Computed values

According to DFT (PBE), tetragonal Bi2MnAlO6 (P4/mmm) (remark: doubtful; another spin order may be lower) has a net moment of 3.44 μB/formula unit.

At the DFT (r2SCAN) level, low-temperature phase manganese bismuth (P6_3/mmc) shows a net moment of 3.95 μB/formula unit.

At the r2SCAN+rVV10 level, trigonal Th(HPO3)2 (P-3m1) shows a net moment of 0.00 μB/formula unit.

At the SCAN level, B20 chromium monosilicide shows a net moment of 1.26 μB/formula unit.

According to DFT (r2SCAN), tetragonal Ba2CuHgO5 (P4/mmm) has a net moment of 0.00 μB/formula unit.

According to r2SCAN+rVV10, tetragonal CsCd4Bi3 (P4/mmm) has a net moment of 0.00 μB/formula unit.

At the AM05 level, FeCo7 (P-6m2) shows a net moment of 13.22 μB/formula unit.

According to WC, tetragonal FeRh4AuGa2 (P4/mmm) (remark: another spin order may be lower) has a net moment of 4.14 μB/formula unit.